Calculated properties

- alpha-Al$_2$O$_3$ in R$\bar{3}$c, rhombohedral, Ti–C defect pair (Ti$_\text{Al}$–C$_\text{Al}$): r2SCAN metastable transition level above valence band (+2/+1) 3.42 eV
- monoclinic HfO$_2$ in P2$_1$/c, monoclinic, N–S defect pair (N$_\text{i}$–S$_\text{O}$): r2SCAN (remark: S_O–N_i(+8) may not be converged; S_O–N_i can rearrange into a lower defect; a level of S_O–N_i may be missing) metastable transition level above valence band (+8/+7) -0.01 eV